DFT results

formula & symmetry & case & theory & remark & heat of formation [eV atom⁻¹] \\
\hline
Al1 Ca1 Pt2 Zn1 & I$\bar{4}$m2 & - & r²SCAN & - & -0.9 \\
Co3 Ni2 Rh1 & P4/mmm & - & vdW-DF-cx & doubtful: it includes the strain energy of another functional's geometry & 0.1 \\
TiNi3Ge2 & P63/mmc & - & OFR2 & doubtful: it includes the strain energy of another functional's geometry & -0.4 \\
B4 V1 W1 & Pmmm & 1:1 superlattice & r²SCAN & - & -0.4 \\